* Al1 F6 Li1 Na2 [P1̄]: r²SCAN+rVV10 total magnetic moment per atom 0.00 μB/atom
* anti-NiAs-type NbN: r2SCAN bulk resistivity at room temperature 18.1 micro-ohm cm; vs measured: NbN (fcc, Fm-3m): resistivity = 78 μΩ cm
* Be1 I4 Sr1 [I4₁/a]: r²SCAN+rVV10 electron effective mass for density of states calculations 1.80 m₀, effective electron mass mn* in the direction of lowest mass 0.54 m₀, effective electron mass mn* in the direction of largest mass 1.40 m₀, energy separation to the next conduction band at the CBM 0.71 eV, hole DOS mass 3.82 m₀, minimum eigenvalue of the hole effective-mass tensor 1.35 m₀
* ordered Ge₀.₅Si₁.₅C₃ [Cm]: r²SCAN+D3(BJ) density of states within about 0.2 eV of the Fermi energy 0.082 states/eV per atom
* Sc5Sn4O8F7 [C2/m]: r²SCAN+rVV10 average volume per atom 16.3 Å³/atom
* In1 Pt2 Y2 [P4/mbm]: r2SCAN average volume per atom 22.0 Å³/atom
* Hg2 S4 Se1 Zn3 (112̄0) [R3m], t_film = 5.9 Å: r2SCAN conduction band minimum below the vacuum level 4.09 eV
* ordered Sr₀.₅Ca₀.₅Ga₃ [Pmm2]: r²SCAN+rVV10 total magnetic moment per atom 0.00 μB/atom
* YNiSn [F-43m], no spin: r2SCAN formation energy -0.63 eV per atom
* Ca2 Mg1 O6 W1 [R3]: HSE06 calculated lowest direct bandgap 4.90 eV
* Fe [Fm-3m]: PBE (remark: doubtful) density of states within about 0.4 eV of the Fermi energy 1.628 states/eV per atom
* ordered Si₀.₅Ge₀.₂₅Sn₀.₂₅ [Pmm2], +2.25% (001) biaxial strain, out-of-plane dimension fixed: PBEsol lowest ω_opt(Γ) (< 0 if imaginary) 79.66 cm⁻¹